Computed values

| crystal | space group | theory | result |
|---|---|---|---|
| Ba$_{6}$In$_{2}$Bi | Immm | r2SCAN | energy above the convex hull 86 meV/atom; cohesive energy of the solid 2.70 eV atom⁻¹; theoretical density 4.91 g/cm³; heat of formation with spin-orbit effects included -0.548 eV atom⁻¹ |
| CsTl(SH)$_{2}$ | I4/m | r2SCAN+rVV10 | energy above the convex hull 14 meV/atom; cohesive energy of the solid 2.95 eV atom⁻¹; theoretical density 4.78 g/cm³; heat of formation with spin-orbit effects included -0.600 eV atom⁻¹ |
| Cs$_{2}$Cu$_{2}$HfTe$_{4}$ | C222 | r2SCAN+rVV10 | energy above the convex hull 0.0 meV/atom; cohesive energy of the solid 3.83 eV atom⁻¹; theoretical density 6.07 g/cm³; heat of formation with spin-orbit effects included -0.879 eV atom⁻¹ |
| CsEu(SO$_{4}$)$_{2}$ | P$\bar{3}$ | r2SCAN | energy above the convex hull 0.0 meV/atom; cohesive energy of the solid 4.73 eV atom⁻¹; theoretical density 3.61 g/cm³ |